Simulation summary

compound & space group & theory & remark & result \\
\hline
orthorhombic Tm$_{9}$Fe$_{10}$Ge$_{10}$ & Immm & r²SCAN & - & cell volume V 1008 Å³; number of formula units Z 2 \\
trigonal FeCo$_{3}$Ni$_{8}$ & P$\bar{3}$1m & PET-OMat-S (machine-learned potential) & - & unit cell volume 130.2 Å³; number of atoms in the cell 12 \\
monoclinic PbInS$_{2}$Cl & P2$_{1}$/m & r2SCAN+rVV10 & - & unit cell volume (10 atoms) 268.3 Å³ \\
Ca3La5N7 & R3m & r²SCAN & - & cell volume V (hexagonal axes) 851.0 Å³; number of formula units Z 3 \\
monoclinic ordered MoSe$_{1.25}$S$_{0.75}$ & Cm & PET-MAD-S 1.6+D3(BJ) (machine-learned potential) & - & unit cell volume 472.3 Å³; number of atoms in the cell 24 \\
WTi3C4 & Pmm2 & r²SCAN & - & unit cell volume 85.69 Å³; number of formula units Z 1 \\
BaLaNiO4 & P4/mmm & r²SCAN & - & cell volume V (Z = 2) 196.3 Å³; volume per atom 14.02 Å³ \\
cubic TaOs & Pm$\bar{3}$m & r²SCAN & - & volume of the conventional unit cell 31.84 Å³; number of formula units Z 1 \\
trigonal Ba$_{3}$FeTa$_{2}$O$_{9}$ & P$\bar{3}$m1 & r2SCAN+rVV10 & - & cell volume V (15 atoms) 203.3 Å³ \\
tetragonal UPdAs$_{2}$ & P4/nmm & r²SCAN & doubtful & unit-cell volume 154.6 Å³; number of formula units Z 2; volume per atom 19.33 Å³ \\
AgGa8Al6 & P-3 & r²SCAN & - & volume of the unit cell 271.4 Å³; number of atoms in the cell 15 \\
trigonal Hf$_{2}$ZrSn$_{2}$Se$_{10}$ & P$\bar{3}$m1 & r2SCAN+D3(BJ) & - & unit-cell volume (15 atoms) 385.2 Å³; volume per atom 25.68 Å³ \\
TiZnCu$_{2}$S$_{4}$ & I-4 & HSE06 & - & unit cell volume 308.0 Å³; number of atoms in the cell 16 \\
Mg2TiSnO6 & R3 & r²SCAN & - & cell volume (hexagonal axes, Z = 3) 318.6 Å³ \\
cubic KRaAs & F$\bar{4}$3m & r2SCAN+rVV10 & - & volume of the unit cell 494.2 Å³; number of atoms in the cell 12 \\
monoclinic MgPt$_{3}$In$_{5}$ & C2/c & r²SCAN & - & unit cell volume (Z = 4) 778.7 Å³ \\
Mo2ZrN & Cmmm & rMS-RPBEl & - & unit-cell volume (8 atoms) 117.8 Å³ \\
LaNb2O6 & Cmmm & r²SCAN & - & unit-cell volume (Z = 4) 498.6 Å³; volume per atom 13.85 Å³ \\
hexagonal close-packed magnesium & - & r2SCAN+rVV10 & - & unit cell volume 44.94 Å³; number of atoms in the cell 2 \\
tetragonal NbCo$_{2}$Al & P4/mmm & PBE & - & volume of the unit cell 51.40 Å³; number of atoms in the cell 4 \\
tetragonal CaLa$_{4}$H$_{14}$ & I4/m & r²SCAN & - & volume of the unit cell 423.3 Å³; number of atoms in the cell 38 \\
CuAg & Fd-3m & r²SCAN & - & unit cell volume (Z = 16) 466.2 Å³ \\
tetragonal Au$_{3}$Pd$_{4}$ & I4/mmm & PBEsol & - & volume of the conventional unit cell 219.8 Å³; number of formula units Z 2 \\
Nb$_{3}$K$_{2}$RbO$_{9}$ & P3m1 & PET-MAD-S 1.6 (machine-learned potential) & - & conventional cell volume (Z = 1) 199.7 Å³ \\